compound; symmetry; theory; widening of HSE06's gap by G0W0 [eV]
InGeSe3; R-3; derived from G0W0@HSE06; 0.33
GaAl2P3; Cc; derived from G0W0@HSE06; 0.45